{"compound": "Ni₃S₈", "space_group": "R-3", "method": "r2SCAN", "unit cell volume (hexagonal axes, Z = 3) [Å³]": 534.9}
{"compound": "KTaTeO₆", "space_group": "Imma", "method": "r2SCANh", "unit cell volume [Å³]": 535.7, "number of formula units Z": 4, "volume per atom [Å³]": 14.88}
{"compound": "MgTi₂B₆", "space_group": "P6/mmm", "method": "r2SCAN", "volume of the unit cell [Å³]": 79.92, "number of atoms in the cell": 9, "volume per atom [Å³]": 8.880}
{"compound": "Al2NP", "space_group": "R3m", "method": "PBE+D3(BJ)", "unit cell volume (hexagonal axes) [Å³]": 178.2, "number of atoms in the cell": 12, "volume per atom [Å³]": 14.85}